Task: estimate the DFT-r2SCAN result for HfZrTiNi2Pd2As4 [Pm].
Answer: states at the Fermi level per eV per atom of its element (As 4p) 0.069

Q: What does DFT-r2SCAN give for CuZn13 [C2/m]?
A: The states at the Fermi level is 0.24 per eV per atom.